First-principles data

Task: estimate the SevenNet-0 (machine-learned potential) result for Sr3Hf2TiO9 (space group P-3m1).
Answer: cell volume V 202.9 Å³, number of atoms in the cell 15 and volume per atom 13.53 Å³